DFT results

At the r2SCAN meta-GGA level, K4Ru2OF10 (I4/mmm) shows a Ru–O nearest-neighbor distance of 1.76 Å, a Ru–F nearest-neighbor distance of 1.89 Å and a K–F nearest-neighbor distance of 2.82 Å.
At the r2SCAN+rVV10 level, Be<sub>3</sub>ZnTe<sub>4</sub> (P-43m) shows a volumetric mass density of 5.26 g/cm3, an energy relative to competing phases of 17 meV/atom and a cohesive energy E<sub>c</sub> of 3.38 eV per atom.
At the HSE06 hybrid DFT level, γ-antimony(III) oxide shows a calculated smallest valence-to-conduction band separation at the same k-point of 3.73 eV, a calculated band gap with SOC of 3.51 eV and a calculated lowest direct bandgap including spin-orbit interaction of 3.69 eV. Measurements on Sb2O3 (orthorhombic, Pccn) find an optical gap of 3.3 eV. Measurements on Sb2O3 (phase not stated) find a band gap of 4.2 eV.
According to r2SCAN meta-GGA, VAg<sub>2</sub>O<sub>3</sub>F (P2<sub>1</sub>/c) has an average QTAIM charge of Ag of 0.76 e, an average QTAIM charge of V of 2.29 e, an average QTAIM charge of O of -1.02 e and an average QTAIM charge of F of -0.76 e.
According to r2SCAN+U, Rb<sub>2</sub>GeVF<sub>6</sub> (Fm-3m) has a μ<sub>0M</sub> of 0.22 T.
According to PET-OMAD-S (machine-learned potential), HgMgSe<sub>2</sub> (Cm) has an energy difference ΔE with respect to the Cm ordered configuration of -0.308 meV/atom.
At the r2SCAN meta-GGA level, Bi<sub>2</sub>TmO<sub>4</sub>I (P4/mmm) (calculated at 300 K) shows a phonon frequency below which 50% of the heat is carried of 61 cm-1 and a phonon frequency below which 90% of the heat is carried of 285 cm-1.
According to r2SCAN meta-GGA, Mn3AlN (Pm-3m) has a G-modulus of 86 GPa and a modulus of elasticity in tension of 212 GPa.